Task: estimate the PET-OMat-S (machine-learned potential) result for rock-salt TiN [No. 225] (-0.75% biaxial strain in the (110) plane).
Answer: lowest Γ-point phonon frequency excluding acoustic modes (imaginary reported as negative) 488.2 cm^-1

Task: estimate the PET-OMAD-S (machine-learned potential) result for MoP [No. 187] (-1.5% uniaxial strain along [11-20], other dimensions held).
Answer: lowest Γ-point phonon frequency excluding acoustic modes (imaginary reported as negative) 408.6 cm^-1

Q: What does GFN1-xTB (tight binding) give for Ge7C [P3m1]?
A: The lowest Γ-point phonon frequency excluding acoustic modes (imaginary reported as negative) is 39.56 cm^-1.

Task: estimate the DFT-r2SCAN result for CsCl-type LiAg (+1% biaxial strain in the (110) plane).
Answer: lowest Γ-point phonon frequency excluding acoustic modes (imaginary reported as negative) 307.7 cm^-1

Q: What does Tersoff (force field) give for Ge$_{5}$Si [No. 156] (-2% biaxial strain in the (0001) plane)?
A: The lowest Γ-point phonon frequency excluding acoustic modes (imaginary reported as negative) is 97.23 cm^-1.

Task: estimate the DFT-PBEsol result for ordered Ga$_{0.5}$Sc$_{0.5}$N [No. 160].
Answer: lowest Γ-point phonon frequency excluding acoustic modes (imaginary reported as negative) 124.1 cm^-1, Tr(κ$_{L}$)/3 at 300 K 52.58 W/m·K, κ$_{ph}$(300 K) perpendicular to the c axis 60.86 W/m·K, κ$_{ph}$ ∥ c at 300 K 36.02 W/m·K and mean κ$_{lat}$ of the monoisotopic crystal at T = 300 K 54.47 W/m·K

Task: estimate the DFT-PBEsol result for ZrVWC$_{2}$ [No. 160].
Answer: lowest Γ-point phonon frequency excluding acoustic modes (imaginary reported as negative) 118.8 cm^-1, phonon contribution to the basal-plane electrical resistivity at 300 K 21.30 μΩ·cm, ρ$_{c}$ (phonon-limited, 300 K) 21.12 μΩ·cm, electron-phonon mass enhancement parameter λ 0.363 and electron mean free path at 300 K 7.679 nm

Task: estimate the SevenNet-l3i5 (machine-learned potential) result for Ti$_{2}$RuCu [No. 123].
Answer: lowest Γ-point phonon frequency excluding acoustic modes (imaginary reported as negative) 125.4 cm^-1

Task: estimate the DFT-PBEsol result for SiO$_{2}$ [No. 9].
Answer: lowest Γ-point phonon frequency excluding acoustic modes (imaginary reported as negative) 40.71 cm^-1

Q: What does DFT-PBEsol give for hcp Hf (+3% shear strain between [0001] and [11-20])?
A: The lowest Γ-point phonon frequency excluding acoustic modes (imaginary reported as negative) is 76.09 cm^-1, the electron-phonon mass enhancement parameter λ is 0.436 and the electron mean free path at 300 K is 4.697 nm.
Experiment gives unstrained Hf (P63/mmc) an electron–phonon coupling constant of 0.34 (empirical, from tunnelling, Tc and specific heat).

Q: What does DFT-PBE give for WC-type NbN?
A: The lowest Γ-point phonon frequency excluding acoustic modes (imaginary reported as negative) is 503.6 cm^-1.

Q: What does PET-OMAD-S (machine-learned potential) give for Ca2ZnN2 [I4/mmm] (at 16 GPa)?
A: The lowest Γ-point phonon frequency excluding acoustic modes (imaginary reported as negative) is 151.7 cm^-1, the Tr(κ$_{L}$)/3 at 300 K is 17.93 W/m·K, the κ$_{ph}$(300 K) perpendicular to the c axis is 18.58 W/m·K, the κ$_{ph}$ ∥ c at 300 K is 16.65 W/m·K and the mean κ$_{lat}$ of the monoisotopic crystal at T = 300 K is 19.06 W/m·K.